| formula | space group | method | magnetic moment [μB per formula unit] |
|---|---|---|---|
| CoMo3N4 | P-3m1 | DFT (PBE) | 0.00 |
| WFePt2 | Pmmn | r2SCAN meta-GGA | 2.1 |